First-principles data

formula & space group & system & theory & result \\
\hline
CaHf$_{3}$S$_{6}$ & #12 & wavelength: 633, thickness: 10 & DFT-PBEsol & polarised reflectance contrast ΔR at 633 nm 9 points; ⟨σ$_{abs}$⟩/V over the 400–700 nm band for a small sphere in H₂O 10.1 μm² per μm³; ⟨σ$_{abs}$⟩/V over the 700–1350 nm band for a small sphere in H₂O 16.7 μm² per μm³; imaginary part of the interband dielectric function averaged over 800–2500 nm 0.1 \\
CaPd$_{2}$Si$_{2}$ & #139 & - & DFT (r2SCAN) & polarised reflectance contrast ΔR at 633 nm 12 points; imaginary part of the interband dielectric function averaged over 800–2500 nm 31.1; ⟨σ$_{abs}$⟩/V over the 700–1350 nm band for a small sphere in H₂O 5.4 μm² per μm³; ⟨σ$_{abs}$⟩/V over the 400–700 nm band for a small sphere in H₂O 32.4 μm² per μm³ \\